First-principles data

- monoclinic AgAlP2S6(001) surface [C2], 3 S termination above P: r²SCAN+rVV10 cleavage energy 17.8 meV/Å^2, mean in-plane tensile surface stress 0.0 N/m